{"formula": "Y2ZnSn", "sg": "P21/m", "xc": "r2SCAN", "unit cell volume (Z = 2) [Å³]": 206.6}
{"formula": "BaSrRu2O6", "sg": "Imm2", "xc": "r2SCAN", "unit cell volume [Å³]": 252.1, "number of formula units Z": 2}
{"formula": "CuGeF7", "sg": "Imma", "xc": "r2SCAN", "unit cell volume (36 atoms) [Å³]": 458.3}
{"formula": "Cu3Ge", "sg": "I4/mmm", "xc": "MACE-MPA-0 (machine-learned potential)", "unit cell volume (8 atoms) [Å³]": 102.8}
{"formula": "Sm3Bi5", "sg": "I4/mmm", "xc": "r2SCAN", "unit cell volume (16 atoms) [Å³]": 510.6, "volume per atom [Å³]": 31.91}
{"formula": "CdSiN2", "sg": "I-42d", "xc": "r²SCAN+rVV10", "unit cell volume [Å³]": 186.9, "number of atoms in the cell": 16, "volume per atom [Å³]": 11.68}
{"formula": "LaY2Tl3S3TeSe2", "sg": "Cm", "xc": "r2SCAN", "unit cell volume [Å³]": 716.3, "number of formula units Z": 2}
{"formula": "Sr2Zn3Al", "sg": "P-6m2", "xc": "HSE06", "unit cell volume [Å³]": 159.6, "number of formula units Z": 1}